P-6m2 NbN(10-10) on P21/m Zn3Mo2O9(001); r²SCAN+rVV10 (remark: this method failed a lab check: work of separation); work of separation 0.904 J/m²